Calculated properties

Cu2 In2 Mg1 S5 in C222₁; HSE06 with spin-orbit coupling; offset of the lowest direct bandgap above the fundamental bandgap (HSE06 hybrid functional with spin–orbit interaction) 0.00 eV; HSE06 band gap reduction due to spin-orbit coupling 0.01 eV